Calculated properties

When La2Cu5Ga3 intermetallic (Pm) is calculated with r²SCAN, the conventional cell volume is 180.4 Å³ and the number of atoms in the cell is 10. When KSrHfBiO6 (F-43m) is calculated with GGA-PBEsol, the unit cell volume (40 atoms) is 564.6 Å³ and the volume per atom is 14.11 Å³.